| compound | symmetry | functional | ΔE<sub>f</sub> [eV/atom] |
|---|---|---|---|
| Li6Zn3P4S16 | P1 | r2SCAN | -0.86 |
| Ba<sub>2</sub>AcBiO<sub>6</sub> | #148 | r2SCAN | -2.56 |